compound & symmetry & method & cell volume V [Å³] & number of formula units Z \\
\hline
N2NbTa & Imm2, #44 & PBE & 87.57 & 2 \\